{"formula": "tetragonal praseodymium oxybromide (PrOBr)", "sg": "P4/nmm", "xc": "PET-OMat-S (machine-learned potential)", "unit cell volume [Å³]": 145.2, "number of atoms in the cell": 6}
{"formula": "D023 HfAl3", "sg": "I4/mmm", "xc": "rev-vdW-DF2", "volume of the unit cell (16 atoms) [Å³]": 272.2}
{"formula": "tetragonal Ni4Co4Fe", "sg": "I4/mmm", "xc": "DFT-r2SCAN", "unit-cell volume [Å³]": 193.5, "number of formula units Z": 2}
{"formula": "NaBrCl2", "sg": "P63/mmc", "xc": "DFT-r2SCAN", "volume of the unit cell [Å³]": 238.5, "number of atoms in the cell": 8}
{"formula": "monoclinic AlWS4", "sg": "C2/m", "xc": "DFT-r2SCAN", "unit cell volume [Å³]": 455.4, "number of atoms in the cell": 24}
{"formula": "monoclinic MoSSe", "sg": "Cm", "xc": "PET-OMat-S+D3(BJ) (machine-learned potential)", "volume of the conventional unit cell (12 atoms) [Å³]": 223.4, "volume per atom [Å³]": 18.62}
{"formula": "tetragonal In2PdMg2", "sg": "I4/mmm", "xc": "DFT-r2SCAN", "cell volume [Å³]": 206.3, "number of atoms in the cell": 10}
{"formula": "orthorhombic SnCaSrO4", "sg": "Pmc2_1", "xc": "vdW-DF3-opt1", "unit cell volume (14 atoms) [Å³]": 193.9}
{"formula": "RuPdGaAl", "sg": "F-43m", "xc": "MACE-MPA-0 (machine-learned potential)", "unit-cell volume (Z = 4) [Å³]": 221.9}
{"formula": "tetragonal BiTl2Pd5", "sg": "P4/mmm", "xc": "DFT-r2SCAN", "cell volume V (8 atoms) [Å³]": 145.9, "volume per atom [Å³]": 18.24}
{"formula": "SrLa2Ga2O7", "sg": "I4/mmm", "xc": "PBE0", "conventional cell volume [Å³]": 324.5, "number of atoms in the cell": 24}
{"formula": "rhombohedral Nb2K2O3Se3", "sg": "R3m", "xc": "DFT-PBE", "unit cell volume (hexagonal axes) [Å³]": 576.2, "number of formula units Z": 3}
{"formula": "tetragonal Ni4PtFeMn4", "sg": "P4/m", "xc": "DFT (LDA)", "unit cell volume [Å³]": 116.2, "number of atoms in the cell": 10}
{"formula": "trigonal MoTiSTe3", "sg": "P3m1", "xc": "DFT (LDA)", "unit cell volume [Å³]": 140.3, "number of atoms in the cell": 6, "volume per atom [Å³]": 23.39}
{"formula": "rhombohedral ordered Ta0.5Nb0.5C", "sg": "R-3m", "xc": "PET-MAD-S 1.6 (machine-learned potential)", "unit cell volume (hexagonal axes) [Å³]": 134.6, "number of atoms in the cell": 12, "volume per atom [Å³]": 11.22}
{"formula": "Zr3C2", "sg": "R-3c", "xc": "DFT-HSE06", "conventional cell volume (hexagonal axes, Z = 6) [Å³]": 458.1}
{"formula": "PdAuGa2", "sg": "P4/mmm", "xc": "HSE03", "unit cell volume (Z = 1) [Å³]": 63.19}
{"formula": "W3MoRu2", "sg": "Amm2", "xc": "DFT-PBE", "conventional cell volume [Å³]": 185.7, "number of atoms in the cell": 12}
{"formula": "orthorhombic Zr3S4", "sg": "Cmmm", "xc": "DFT-r2SCAN", "unit cell volume (14 atoms) [Å³]": 275.7}
{"formula": "orthorhombic WTi3CN", "sg": "Imm2", "xc": "DFT-PBE", "cell volume (12 atoms) [Å³]": 154.6, "volume per atom [Å³]": 12.88}
{"formula": "tetragonal GaZn2LiSe4", "sg": "I-42m", "xc": "MACE-MPA-0 (machine-learned potential)", "conventional cell volume (16 atoms) [Å³]": 380.7, "volume per atom [Å³]": 23.79}
{"formula": "monoclinic Nb2Cu2SeS5", "sg": "Cm", "xc": "DFT-r2SCAN", "unit cell volume [Å³]": 338.0, "number of formula units Z": 2, "volume per atom [Å³]": 16.90}
{"formula": "rhombohedral Zn2Hg3S5", "sg": "R3m", "xc": "MACE-MPA-0+D3(BJ) (machine-learned potential)", "unit cell volume (hexagonal axes) [Å³]": 698.2, "number of formula units Z": 3}
{"formula": "rhombohedral antimony telluride (Sb2Te3)", "sg": "R-3m", "xc": "DFT (LDA)", "unit cell volume (hexagonal axes, 15 atoms) [Å³]": 463.5}
{"formula": "triclinic SnCd2GeP3As", "sg": "P1", "xc": "DFT-PBEsol", "volume of the conventional unit cell [Å³]": 194.3, "number of formula units Z": 1}
{"formula": "LaTi3", "sg": "P-6m2", "xc": "DFT-HSE06", "unit-cell volume (Z = 1) [Å³]": 83.07}
{"formula": "zinc-blende BP", "sg": "F-43m", "xc": "PBE+D3(BJ)", "unit cell volume [Å³]": 93.66, "number of atoms in the cell": 8, "volume per atom [Å³]": 11.71}
{"formula": "PbNb5Se8", "sg": "C2/m", "xc": "DFT-r2SCAN", "conventional cell volume (28 atoms) [Å³]": 591.9}
{"formula": "Cs2BiSb", "sg": "P212121", "xc": "DFT-r2SCAN", "conventional cell volume [Å³]": 801.3, "number of formula units Z": 4, "volume per atom [Å³]": 50.08}
{"formula": "NdHBr2", "sg": "P63/mmc", "xc": "r2SCAN+rVV10", "volume of the conventional unit cell [Å³]": 191.9, "number of atoms in the cell": 8}
{"formula": "tetragonal In3Ni2Co", "sg": "P4/mmm", "xc": "DFT-PBEsol", "conventional cell volume [Å³]": 88.79, "number of formula units Z": 1, "volume per atom [Å³]": 14.80}
{"formula": "tetragonal MnCoNa2O4", "sg": "I-4m2", "xc": "DFT-PBEsol", "cell volume [Å³]": 154.6, "number of atoms in the cell": 16}